DFT results

According to DFT (PBE), LaCeAsTe in P21/m has a net moment of 1.02 μB/formula unit. According to r2SCAN+rVV10, alpha-CsPbI3 in Pm-3m has a net moment of 0.00 μB/formula unit. At the r2SCAN+rVV10 level, K3Na2Se4I in R-3m shows a net moment of 0.00 μB/formula unit. According to r2SCAN meta-GGA, TiIn2Sn in P2/m has a net moment of 0.00 μB/formula unit. At the DFT (PBEsol) level, CoMg5O6 in P3m1 (remark: another spin order may be lower) shows a net moment of 3.0 μB/formula unit. According to r2SCAN meta-GGA, AgF2 in Cmce has a net moment of 0.00 μB/formula unit. At the r2SCAN meta-GGA level, Mn2Fe3Ga3 in C2/m shows a net moment of 2.66 μB/formula unit. According to r2SCAN meta-GGA, TaPt3 in Pmma has a net moment of 0.00 μB/formula unit. According to r2SCAN meta-GGA, Ba4La4Cu4O9(BO3)3 in Pmm2 has a net moment of 0.15 μB/formula unit. According to r2SCAN meta-GGA, KDyF4 in P4/mmm (remark: 4f moments left out) has a net moment of 0.00 μB/formula unit. According to HSE06 hybrid DFT, Li2SrMgF6 in R3 has a net moment of 0.00 μB/formula unit. According to r2SCAN meta-GGA, W4GeSi7 in P4mm has a net moment of 0.00 μB/formula unit.